crystal; space group; method; result
orthorhombic Cu3GeTe; Pmmm; PET-OMAD-S (machine-learned potential); "volume of the conventional unit cell 92.09 Å³; number of atoms in the cell 5"
Nb3W; Pm-3n; optB86b-vdW; volume of the conventional unit cell (8 atoms) 141.9 Å³
trigonal Zr2S2SeTe; P3m1; PBE+D3(BJ); "volume of the conventional unit cell 147.0 Å³; number of formula units Z 1"
orthorhombic Ta15C14; Immm; DFT-r2SCAN; volume of the conventional unit cell (Z = 2) 661.8 Å³